Simulation summary

crystal & symmetry & system & method & remark & result \\
\hline
Rh$_2$Zn$_3$ & P4/m, tetragonal & - & DFT-r2SCAN & - & single-crystal elastic constant C16 17.9 GPa \\
Cs2SnAs & Pbcm & - & r2SCAN+rVV10 & - & DOS(E$_F$) (with SOC) 0.11 per eV per atom \\
BiIn2S4 & Imma & electrons & HSE06 + SOC & - & S (300 K, doping 1e+18 cm⁻³) -5 uV/K; S (300 K, doping 1e+19 cm⁻³) -5 uV/K; S (300 K, doping 1e+20 cm⁻³) -5 uV/K; S (300 K, doping 1e+21 cm⁻³) -3 uV/K \\
Be$_4$SeTe$_3$ & P$\bar{4}$m2, tetragonal & - & GFN1-xTB (tight binding) & without LO-TO splitting & highest phonon wavenumber at q = 0 (without LO–TO splitting) 665 cm-1 \\